Simulation summary

When Zr2TeSe6 [C2/m, No. 12] is calculated with DFT-r2SCAN, the conventional cell volume is 501.1 Å³, the number of formula units Z is 2 and the volume per atom is 27.84 Å³.
When Hf7ZrSi2C4 [Cm, No. 8] is calculated with DFT-r2SCAN, the unit cell volume is 434.5 Å³ and the number of formula units Z is 2.
When the titanium vanadium tin carbide TiVSnC [P6_3mc, No. 186] is calculated with r2SCAN+rVV10, the unit-cell volume is 112.4 Å³ and the number of formula units Z is 2.
When α-ZnP2 [P43212] is calculated with DFT-PBEsol, the volume of the unit cell (24 atoms) is 464.2 Å³ and the volume per atom is 19.34 Å³.